At the r2SCAN level, Fe0.61B0.24Zr0.15 metallic glass (remark: a learned potential made the glass) shows a mass density (ρ) of 7.056 g/cm3 and an energy of formation of -0.063 eV atom⁻¹.
At the r2SCAN+rVV10 level, WZn3As4 (Pmn21) shows a calculated density of 6.26 g/cm3, an energy above the convex hull of competing phases of 202 meV atom⁻¹ and a cohesive energy E_c of 3.18 eV atom⁻¹.
According to r2SCAN+rVV10, monoclinic Cu2SiS3 (Cc) has a calculated density of 4.05 g/cm3, an energy above the convex hull of competing phases of 3 meV atom⁻¹ and a cohesive energy E_c of 4.27 eV atom⁻¹. Measurements on it find a density of 3.9 g/cm³ (monoclinic, low-temperature modification, experimental density).
According to r2SCAN, NaCaTiV3Co4Sb6 (Pm) has a calculated density of 6.48 g/cm3, an energy above the convex hull of competing phases of 41 meV atom⁻¹, a cohesive energy E_c of 3.91 eV atom⁻¹ and a density of states at the Fermi level of 0.00 per eV per atom.
According to r2SCAN+rVV10, Zn3SnSe5 (R3m) has a calculated density of 5.44 g/cm3, an energy above the convex hull of competing phases of 42 meV atom⁻¹ and a cohesive energy E_c of 3.10 eV atom⁻¹.
At the r2SCAN level, DyMgPd (P-62m) shows a calculated density of 7.59 g/cm3, an energy above the convex hull of competing phases of -14 meV atom⁻¹ and a density of states at the Fermi level of 0.80 per eV per atom.
According to r2SCAN, Hf2Mn2Al3 (P6/mmm) (remark: not the ground state) has a calculated density of 7.599 g/cm3, an average nearest-neighbour interatomic distance of 2.671 Å, a lattice parameter along the a axis of 5.151 Å, a lattice constant c of 5.210 Å and a ⟨d_NN⟩ for Mn of 2.512 Å.
At the r2SCAN+rVV10 level, CsBi5Fe6O17 (C2) shows a calculated density of 6.28 g/cm3, an energy above the convex hull of competing phases of 143 meV atom⁻¹ and a cohesive energy E_c of 4.59 eV atom⁻¹.
According to r2SCAN, Zr16NiAs15 (Im-3m) has a calculated density of 6.79 g/cm3, an energy above the convex hull of competing phases of 57 meV atom⁻¹, a cohesive energy E_c of 5.56 eV atom⁻¹ and a density of states at the Fermi level of 0.47 per eV per atom.
According to PBEsol, Y2AuS (Cmcm) has a calculated density of 7.67 g/cm3, an energy above the convex hull of competing phases of 17 meV atom⁻¹ and a density of states at the Fermi level of 0.52 per eV per atom.
At the r2SCAN level, Sr3CuNbN4 (Pnna) (no spin) shows a calculated density of 5.23 g/cm3 and a cohesive energy E_c of 4.84 eV atom⁻¹.
According to r2SCAN, TlIn3Ga4N8 (P-4) has a calculated density of 7.22 g/cm3, an energy above the convex hull of competing phases of 144 meV atom⁻¹ and a cohesive energy E_c of 3.91 eV atom⁻¹.
According to PBEsol, VFeSb (F-43m) (-0.8% biaxial strain in the (001) plane) has a calculated density of 8.181 g/cm3, an average nearest-neighbour interatomic distance of 2.470 Å, a shortest V–X distance (X in the first shell) of 2.470 Å, a distance from V to its farthest first-shell neighbor of 2.470 Å and an out-of-plane strain normal to (001) of 0.621 %.
According to r2SCAN, pyrite-type manganese ditelluride (Pa-3) has a calculated density of 6.13 g/cm3, an energy above the convex hull of competing phases of 0 meV atom⁻¹, a cohesive energy E_c of 2.99 eV atom⁻¹ and a density of states at the Fermi level of 0.02 per eV per atom. Experiment gives it a density of 6.15 g/cm³ (from lattice constant).
According to rev-vdW-DF2, VPtTe4 (P2/m) has a calculated density of 8.109 g/cm3, an average nearest-neighbour interatomic distance of 2.710 Å, a lattice parameter along the a axis of 5.824 Å, a unit cell dimension b of 3.868 Å, a lattice constant c of 6.878 Å and a β angle of the conventional unit cell of 90.91 °.
At the PBEsol level, Pd5Si (P-62m) shows a calculated density of 11.01 g/cm3, an average nearest-neighbour interatomic distance of 2.682 Å, a lattice parameter along the a axis of 4.695 Å, a lattice constant c of 4.428 Å and an average of the 12 shortest interatomic distances from the Pd site of 2.713 Å. Experiment gives Pd5Si (monoclinic, P21) a density of 10.76 g/cm³ (calculated from X-ray cell).